* LiNaGeF₆ [P312, No. 149]: r²SCAN mean Na Bader volume 8.4 Å3, mean Li Bader volume 2.9 Å3, mean Ge Bader volume 5.4 Å3, mean F Bader volume 14.9 Å3
* SrIr3Cu2 [P6/mmm]: r²SCAN avg. Bader charge (Sr) 1.42 e, avg. Bader charge (Ir) -0.57 e, avg. Bader charge (Cu) 0.14 e
* AmI₂·2H₂O [C2/c, No. 15]: HSE calculated minimum vertical gap between the valence and conduction bands 2.49 eV, calculated E_g^SOC 1.87 eV
* IrLaSrH₆Te [P2/m, No. 10]: r²SCAN magnetic moment 0.00 μ_B/atom
* AlZnHf₆ [P4/mmm, No. 123]: r²SCAN ħω_p 3.22 eV, rms electron group velocity at E_F 2.93 ×10⁵ m/s, product of electrical resistivity ρ and carrier mean free path λ 15.3 ×10⁻¹⁶ Ω m², smallest principal plasma frequency 3.18 eV, maximum Drude plasma frequency 3.28 eV, figure of merit ρλ along the optimal transport axis 14.6 ×10⁻¹⁶ Ω m²
* Al₂MgSe₄ [R3̄m, No. 166], Al interstitial (Alᵢ), in the growth that favours it most: r2SCAN+rVV10 with HSE06 band edges (remark: further charges may be stable) formation energy with the Fermi level at midgap 1.12 eV
* CrAsS₃ [Pnma, No. 62], at 600 K: r2SCAN+rVV10 median mean free path of heat-carrying phonons 9.8 nm, median speed of heat-carrying phonons 2.3 km s⁻¹, median relaxation time of heat-carrying phonons 4.1 ps
* Cs2PuI2Cl2 [I4/mmm]: r2SCAN+rVV10 calculated energy gap E_g in the insulating spin channel 4.89 eV
* In₃Mg₂La₂ [Cmcm, No. 63]: r²SCAN modulus of rigidity 37.9 GPa, E 91.3 GPa, Poisson's ratio 0.21, ρ_calc 5.66 g/cm^3, bulk modulus 51.7 GPa, A^U 0.22
* Ta₂TiSe₇ [C2/m, No. 12]: r2SCAN+D4 magnetic moment 0.00 μ_B/atom
* ZnAuAgCu [I4̄m2, No. 119]: r²SCAN mean interband ε″ (800–2500 nm) 14
* CuNi₁₆La₂ [R3m, No. 160]: r²SCAN bulk modulus K 155 GPa